DFT results

| Compound | Symmetry | Theory | Result |
|---|---|---|---|
| AlGaNP | #156 | LDA | unit cell volume 118.6 Å³; number of atoms in the cell 8; volume per atom 14.82 Å³ |
| Y<sub>4</sub>AsSe<sub>3</sub> | #221 | r²SCAN | unit cell volume 192.3 Å³; number of formula units Z 1 |
| VCoSi<sub>4</sub> | #166 | PET-OMat-S (machine-learned potential) | unit cell volume (hexagonal axes) 502.7 Å³; number of formula units Z 6 |
| GaZnLiSe<sub>3</sub> | #8 | r²SCAN | unit cell volume (Z = 2) 277.0 Å³ |
| Al<sub>2</sub>GaInSb<sub>4</sub> | #111 | PBE | unit cell volume (8 atoms) 253.1 Å³; volume per atom 31.64 Å³ |
| BaSrMn2O6 | P-6m2 | CHGNet 0.3.0 (machine-learned potential) | unit cell volume (10 atoms) 136.8 Å³; volume per atom 13.68 Å³ |
| Ga<sub>4</sub>Fe<sub>5</sub>Mn | #123 | PBEsol | unit cell volume 113.9 Å³; number of atoms in the cell 10 |
| KBrCl<sub>2</sub> | #166 | PET-MAD-S 1.6 (machine-learned potential) | unit cell volume (hexagonal axes) 347.2 Å³; number of formula units Z 3 |
| SrB<sub>2</sub>ZrS<sub>3</sub>O<sub>3</sub> | #1 | PBE0-1/3 | unit cell volume (Z = 1) 166.1 Å³ |
| C<sub>11</sub>H<sub>21</sub>O<sub>2</sub>P | #2 | r²SCAN+rVV10 | unit cell volume (Z = 2) 578.9 Å³ |
| Ge7Si5C2 | R3m | HISS | unit cell volume (hexagonal axes) 767.9 Å³; number of atoms in the cell 42 |
| LaZrCo2Ge2 | P-3m1 | r²SCAN | unit cell volume (6 atoms) 110.4 Å³ |